First-principles data

r²SCAN predicts that KIr2Ge2 [I4/mmm, tetragonal] has a total spin moment per formula unit of 0.00 μB.
r²SCAN predicts that Ca3Re5O20 [I-4] (remark: the magnetic order is undecided) has a total spin moment of 1.00 μB/formula unit.
r²SCAN predicts that Th2Re5Si5 [Amm2, orthorhombic] has a total spin moment of 0.00 μB/formula unit.
r²SCAN gives ScNi2Zn3 [P6/mmm, hexagonal] a magnetic moment per formula unit of 0.00 μB.
r²SCAN+rVV10 predicts that CsPuP2S7 [P21/c] has a magnetic moment of 5.00 μB per formula unit.
r²SCAN gives NiPd2Zn [P4/mmm, tetragonal] (remark: the magnetic order is undecided) a magnetic moment per formula unit of 0.95 μB.
r²SCAN predicts that Ba2GeO4 (barium orthogermanate) [Pnma, orthorhombic] has a net magnetic moment of 0.00 μB per formula unit.
r²SCAN predicts that NiAg [R-3m] (remark: doubtful; another spin order may be lower) has a total spin moment per formula unit of 0.51 μB.
r²SCAN predicts that Y2FeAl3 [P63/mmc] has a magnetic moment of 0.00 μB/formula unit.
r²SCAN+rVV10 gives SrBNCl2 [R3m, rhombohedral] a magnetic moment per formula unit of 0.00 μB.
r²SCAN+rVV10 gives wurtzite gallium nitride a magnetic moment of 0.00 μB/formula unit.
r²SCAN predicts that EuC2 [I4/mmm] has a net moment per formula unit of 0.00 μB.